Computed values

PET-OMat-S (machine-learned potential) run on Ga2NAs (P3m1) finished: cell volume V (Z = 1) = 69.34 Å³
r2SCAN meta-GGA run on Lu-Ni compound LuNi5 (P6/mmm) finished: unit cell volume (Z = 1) = 77.46 Å³
SevenNet-l3i5 (machine-learned potential) run on Na3AgTe (sodium silver telluride) (P6_3/m) finished: unit cell volume = 300.8 Å³, number of atoms in the cell = 10, volume per atom = 30.08 Å³
N12 run on Ir2Si (iridium silicide) (Pnma) finished: unit cell volume = 161.1 Å³, number of formula units Z = 4
r2SCAN meta-GGA run on Sr5Hf2N6 (C2/m) finished: conventional cell volume (26 atoms) = 514.5 Å³, volume per atom = 19.79 Å³
PET-MAD-S 1.6 (machine-learned potential) run on InGa5AsBi5 (P3m1) finished: unit-cell volume = 377.1 Å³, number of atoms in the cell = 12, volume per atom = 31.43 Å³
r2SCAN meta-GGA run on InSiS3 (P-31m) finished: volume of the conventional unit cell = 229.4 Å³, number of atoms in the cell = 10, volume per atom = 22.94 Å³
PET-OMat-S (machine-learned potential) run on Pb3SnC2 (lead tin carbide) (P-3m1) (remark: doubtful: it relaxed to a cell whose proportions differ from the given one's by over 8%) finished: unit cell volume = 303.9 Å³, number of formula units Z = 2
r2SCAN meta-GGA run on La-Ag-Ga compound LaAgGa2 (Cmcm) finished: unit cell volume = 342.6 Å³, number of atoms in the cell = 16
DFT (PBEsol) run on D019 MoRh3 finished: volume of the conventional unit cell (8 atoms) = 110.3 Å³, volume per atom = 13.79 Å³
HSE06 hybrid DFT run on HfTi3C4 (hafnium titanium carbide) (Cmmm) finished: volume of the conventional unit cell = 170.1 Å³, number of formula units Z = 2
B3LYP run on Zn2MoO4(TeO3) (P2_1) finished: volume of the conventional unit cell = 334.4 Å³, number of formula units Z = 2, volume per atom = 15.20 Å³
r2SCAN meta-GGA run on manganese tetraphosphide (MnP4) (Cc) finished: conventional cell volume = 580.0 Å³, number of atoms in the cell = 40
r²SCAN+rVV10 run on HfTi4Te10 (hafnium titanium telluride) (P-3m1) finished: volume of the unit cell = 419.1 Å³, number of formula units Z = 1
PET-OMat-S (machine-learned potential) run on PbSi2N4 (P21/m) finished: conventional cell volume (14 atoms) = 185.5 Å³
DFT-LDA run on ordered Mg0.5Cd0.5Se (Cm) finished: conventional cell volume = 641.3 Å³, number of atoms in the cell = 24